First-principles data

[PBEsol] Mn₂Ag₂ZnO₆ [R-3]: volume of the unit cell (hexagonal axes) = 373.1 Å³, number of formula units Z = 3
[r2SCAN+rVV10] RhPdIn2 [Fm-3m]: unit cell volume (16 atoms) = 267.5 Å³
[AM05] Sn₃C [R-3m]: unit cell volume (hexagonal axes, 12 atoms) = 246.1 Å³, volume per atom = 20.51 Å³
[r2SCAN] Ca6Cu2Ag [Immm]: conventional cell volume = 1062 Å³, number of atoms in the cell = 36
[r2SCAN] rubidium dihydrogen orthophosphate [P2₁]: unit cell volume = 211.7 Å³, number of atoms in the cell = 16, volume per atom = 13.23 Å³
[r2SCAN0] fcc caesium: volume of the conventional unit cell (4 atoms) = 501.5 Å³
[PBEsol] Co₂MoHf₂Ta [Fmm2]: unit-cell volume = 372.0 Å³, number of formula units Z = 4
[r2SCAN] WNiCu2 [P-3]: cell volume V (Z = 20) = 989.6 Å³
[r2SCAN] Ga₃AgBa₄ [Pmm2]: cell volume V (Z = 1) = 281.6 Å³
[PBE] chalcopyrite copper gallium ditelluride: unit cell volume = 451.5 Å³, number of formula units Z = 4
[r2SCAN] NaGdZn₆Ni₈C₃₂N₃₂ [I-4]: volume of the unit cell (160 atoms) = 2976 Å³
[PET-OMat-S (machine-learned potential)] Cr₂MoTaC₂ [Pm]: conventional cell volume = 69.49 Å³, number of atoms in the cell = 6
[r2SCAN] Pb2FePaO8 [Cmmm]: volume of the unit cell = 325.7 Å³, number of formula units Z = 2, volume per atom = 13.57 Å³
[HSE06] HfTiCu [P4/nmm]: conventional cell volume (Z = 2) = 102.6 Å³
[r2SCAN] AlOs₂Si [Fm-3m]: volume of the unit cell (Z = 4) = 206.7 Å³, volume per atom = 12.92 Å³
[PET-OMat-S (machine-learned potential)] Cd2STe [P3m1]: unit cell volume = 124.2 Å³, number of atoms in the cell = 4